Compound & Space group & Theory & Result \\
\hline
NiFe(PO$_4$)$_2$ & R3 & r2SCAN+U & computed least direct gap 0.80 eV \\
AuGaO2 & P63/mmc & HSE & computed least direct gap 2.69 eV; computed band gap with spin-orbit coupling 0.98 eV \\
La$_6$WO$_{12}$ & R-3 & HSE & computed least direct gap 4.63 eV; computed band gap with spin-orbit coupling 4.49 eV \\
ordered Mg$_{0.25}$Zn$_{0.75}$Se & P-43m & HSE & computed least direct gap 2.64 eV \\
Cu$_3$Ga$_3$Te$_4$Se$_2$ & C2 & r2SCAN+rVV10 & computed least direct gap 0.65 eV; computed band gap with spin-orbit coupling 0.52 eV \\
Ag2Cr2SnS6 & C2/m & r²SCAN & computed least direct gap 2.07 eV; computed band gap with spin-orbit coupling 1.82 eV \\
Sr$_2$EuSbBr$_3$ & P4/mmm & r2SCAN+rVV10 & computed least direct gap 0.61 eV; computed band gap with spin-orbit coupling 0.38 eV \\
(NH$_4$)$_2$NaVF$_6$ & C2/m & HSE & computed least direct gap 3.61 eV \\
AcMnTeO$_6$ & Cc & HSE & computed least direct gap 3.02 eV; computed band gap with spin-orbit coupling 2.88 eV \\
GaRuO$_4$ & I4$_1$md & HSE & computed least direct gap 1.50 eV; density 6.34 g/cm³ \\
HgNi2TeO6 & R3 & HSE & computed least direct gap 2.39 eV; computed band gap with spin-orbit coupling 2.14 eV \\
Ca$_3$IrO$_5$ & C2/m & r²SCAN & computed least direct gap 0.43 eV \\